First-principles data

## cubic double perovskite strontium magnesium tungstate, electrons in the conduction band
HSE06+SOC results
thermoelectric power at 900 K and a carrier density of 1e+18 cm⁻³: -808 μV K⁻¹
thermoelectric power at 900 K and a carrier density of 1e+19 cm⁻³: -609 μV K⁻¹
thermoelectric power at 900 K and a carrier density of 1e+20 cm⁻³: -411 μV K⁻¹
thermoelectric power at 900 K and a carrier density of 1e+21 cm⁻³: -212 μV K⁻¹

## zinc-blende ZnSe (space group F-43m), Li on Zn's site next to a vacancy of Se
DFT-HSE06 results
metastable (1+/0) CTL above the VBM: 2.15 eV
metastable (1+/0) CTL below the CBM: 0.26 eV
metastable (0/1−) CTL above the VBM: 1.21 eV
metastable (0/1−) CTL below the CBM: 1.21 eV

## WMo2Se6 (space group P3m1), electrons in the conduction band
HSE06+SOC results
thermoelectric power at 600 K and a carrier density of 1e+18 cm⁻³: -687 μV K⁻¹
thermoelectric power at 600 K and a carrier density of 1e+19 cm⁻³: -489 μV K⁻¹
thermoelectric power at 600 K and a carrier density of 1e+20 cm⁻³: -294 μV K⁻¹
thermoelectric power at 600 K and a carrier density of 1e+21 cm⁻³: -119 μV K⁻¹

## Fe7CoN2 (space group Fm-3m)
DFT-r2SCAN results
magnetisation μ0M: 2.25 T
spin polarization at EF: -75 %

## ScAl2Ge (space group I4/mmm)
DFT-r2SCAN results
Ge 4p electron count per atom (filled states): 2.7
centroid of the occupied Ge 4p PDOS (EF = 0): -3.31 eV

## Ti2RhC (space group P63/mmc)
AM05 results
DOS within ~0.2 eV of EF: 0.524 states/eV per atom

## NaCa2MnBr8 (space group P2/m)
r2SCAN+U+rVV10 shifted to the HSE06 gap results
refractive index for 589 nm light polarised parallel to the a-axis: 1.74
index of refraction for c-polarized light (589 nm): 1.87
refractive index for 589 nm light polarised parallel to the b-axis: 2.03

## UBC (space group Cmcm), +1.6% biaxial strain in the (001) plane
DFT-HSE06 results
atomic volume: 11.7 Å³ per atom

## CdHg3STe3 (space group Amm2), (001) plane strained biaxially by +1.6%
DFT-r2SCAN results
frequency of the lowest Γ-point optical mode (negative values denote imaginary frequencies): 14.83 cm-1

## KCm2F8 (space group C2/m)
DFT-r2SCAN results
principal EFG component Vzz at the K site: -0.42 ×10²¹ V/m²
EFG asymmetry parameter η at the K site: 0.74
K NQCC (absolute value): 0.617 MHz
position of the highest-frequency peak in the potassium NQR spectrum: 0.335 MHz

## WTeSe (space group C2/m)
r2SCAN+rVV10 results
1D u_rms(W) at 0 K: 0.029 angstrom
1D u_rms(Te) at 0 K: 0.035 angstrom
1D u_rms(Se) at 0 K: 0.038 angstrom

## zinc ultraphosphate (ZnP4O11) (space group P-1)
DFT-r2SCAN results
modulus of elasticity in shear: 33.3 GPa
Young's modulus of elasticity: 76.4 GPa
Poisson's ratio: 0.15
calculated density: 3.05 g/cm3
bulk modulus B: 35.5 GPa
elastic anisotropy index Aᵁ: 0.24